Formula; Symmetry; Case; Functional; Result
trigonal Ga₂Pt₂ScY; P3̄m1, trigonal; -; r2SCAN; "mean net atomic charge of Y from Bader analysis 1.81 e; mean net atomic charge of Sc from Bader analysis 1.62 e; mean net atomic charge of Pt from Bader analysis -1.78 e; mean net atomic charge of Ga from Bader analysis 0.06 e"
monoclinic CoO₅PoSr; C2/c, monoclinic; -; HSE06; theoretical bandgap 0.9 eV
tetragonal Mn₂SiW; P4/mmm, tetragonal; -; r2SCAN; density of states at the Fermi level 0.24 per eV per atom
SrCaZnP2; Cmc21; Sr vacancy; HSE06; "ε(2-/0) − Ev 0.29 eV; Ec − ε(2-/0) 0.71 eV"